First-principles data

CeHf7O16 [P1]; AMSET (on r2SCAN's bands); mobility of holes in the photodiode: 7.2 cm²/(V s)